- TaRhPt in Imm2: DFT-r2SCAN tantalum electric field gradient (EFG) asymmetry parameter 0.68, Rh-site V<sub>zz</sub> -6.26 ×10²¹ V/m², rhodium electric field gradient (EFG) asymmetry parameter 0.86
- Ir<sub>6</sub>RhW<sub>5</sub> in Immm: DFT-r2SCAN rhodium electric field gradient (EFG) asymmetry parameter 0.96
- KLiIrBr6 in P-31c: r²SCAN+rVV10 bromine electric field gradient (EFG) asymmetry parameter 0.16, Br NQCC (absolute value) 338 MHz, highest NQR transition frequency for Br 170 MHz
- IrHf in P2<sub>1</sub>/m: DFT-r2SCAN hafnium electric field gradient (EFG) asymmetry parameter 0.72
- HfHg<sub>2</sub>Cl<sub>5</sub> in P-1: r²SCAN+rVV10 hafnium electric field gradient (EFG) asymmetry parameter 0.28
- OsYRa<sub>2</sub>O<sub>6</sub> in Fm-3m: DFT-r2SCAN oxygen electric field gradient (EFG) asymmetry parameter 0.03, O NQCC (absolute value) 3.51 MHz, highest NQR transition frequency for O 1.05 MHz
- IrPtB in P21/m: DFT-r2SCAN boron electric field gradient (EFG) asymmetry parameter 0.02
- GaLa<sub>3</sub>Br<sub>3</sub> in Pm-3m: r²SCAN+rVV10 bromine electric field gradient (EFG) asymmetry parameter 0.00, Br NQCC (absolute value) 43.6 MHz, highest NQR transition frequency for Br 21.8 MHz
- Sr4IrBi in C2/c: DFT-r2SCAN bismuth electric field gradient (EFG) asymmetry parameter 0.16
- Pt<sub>9</sub>MnTa<sub>2</sub> in P4/mmm: DFT-r2SCAN tantalum electric field gradient (EFG) asymmetry parameter 0.08, Mn-site V<sub>zz</sub> 1.38 ×10²¹ V/m², manganese electric field gradient (EFG) asymmetry parameter 0.01
- Pt<sub>2</sub>FeTa in P4/mmm: DFT-r2SCAN tantalum electric field gradient (EFG) asymmetry parameter 0.00, Fe-site V<sub>zz</sub> 3.85 ×10²¹ V/m², iron electric field gradient (EFG) asymmetry parameter 0.00
- BaMg4Mn6O15 in Im-3m: r²SCAN+U manganese electric field gradient (EFG) asymmetry parameter 0.00, Mn NQCC (absolute value) 15.8 MHz, highest NQR transition frequency for Mn 4.73 MHz
- Pt<sub>3</sub>NiCaB in Cmmm: DFT-r2SCAN nickel electric field gradient (EFG) asymmetry parameter 0.94, Ni NQCC (absolute value) 8.93 MHz, highest NQR transition frequency for Ni 5.08 MHz
- AlIn<sub>3</sub>Sb<sub>4</sub> in P-43m: r²SCAN+rVV10 antimony electric field gradient (EFG) asymmetry parameter 0.00, Sb NQCC (absolute value) 33.6 MHz, highest NQR transition frequency for Sb 10.1 MHz
- LiSbTeO<sub>6</sub> in P-31c: DFT-r2SCAN tellurium electric field gradient (EFG) asymmetry parameter 0.00, O-site V<sub>zz</sub> -11.3 ×10²¹ V/m², oxygen electric field gradient (EFG) asymmetry parameter 0.89, O NQCC (absolute value) 6.99 MHz, highest NQR transition frequency for O 1.88 MHz
- AlLiCs<sub>2</sub>H<sub>6</sub> in P-3m1: DFT-r2SCAN aluminum electric field gradient (EFG) asymmetry parameter 0.00, Al NQCC (absolute value) 2.54 MHz, highest NQR transition frequency for Al 0.763 MHz, H-site V<sub>zz</sub> 0.48 ×10²¹ V/m², hydrogen electric field gradient (EFG) asymmetry parameter 0.33, H NQCC (absolute value) 0.033 MHz